crystal & space group & system & method & remark & result \\
\hline
CuAu-ordered In$_{0.5}$Ga$_{0.5}$P & - & Cr-for-Ga substitution & HSE06 hybrid DFT & - & emission width at 300 K (electron capture at charge 0) 0.26 eV \\
ZrTi2O6 & Pbcn & - & r2SCAN meta-GGA & - & electron self-trapping energy 0.46 eV; depth of the self-trapped electron's level 1.16 eV; self-trapping energy of an electron on a metal or metalloid 0.46 eV \\
K-phase YSiO$_2$N & C2/c, monoclinic & N antisite on the O site, at (0.16, 0.48, 0.7), Wyckoff 8f & r²SCAN with HSE06 band edges & By its imaginary polar vibration the perfect crystal would distort at 0 K, and these numbers are for the undistorted form & transition level above valence band (+1/0) 1.14 eV; transition level below conduction band (+1/0) 4.63 eV; transition level above valence band (0/-1) 1.45 eV; transition level below conduction band (0/-1) 4.32 eV \\
Co$_5$Ca$_2$Si$_4$ & Fmmm, orthorhombic & - & r2SCAN meta-GGA & - & mean Bader basin volume (Ca) 12.9 Å³; mean Bader basin volume (Co) 15.4 Å³; mean Bader basin volume (Si) 14.8 Å³ \\